Calculated properties

According to GGA-PBEsol, Na2Au2Zn [I4/mmm] (wavelength: 633, thickness: 10) has a b* of -7, a C* (CIE L*C*h) of 17, a flat-surface absorptance averaged over the solar spectrum of 28 %, a light transmittance τv of a layer of thickness 10 nm under daylight illumination of 89 %, a bandwidth of hyperbolic dispersion of 1.37 eV and a polarised reflectance contrast ΔR at 633 nm of 51 points.